Simulation summary

Crystal; Symmetry; System; Theory; Change in total cell magnetization due to one vacancy [μ_B]
PbCdTeO₆; #149; neutral O monovacancy; r2SCANh; 0.00